Simulation summary

Task: estimate the PET-OMat-S+D3(BJ) (machine-learned potential) result for GaInTe₂ (space group P3m1) (biaxially strained by -1.2% in the (0001) plane).
Answer: lowest optical phonon frequency at Γ (imaginary shown as negative) 19.69 cm-1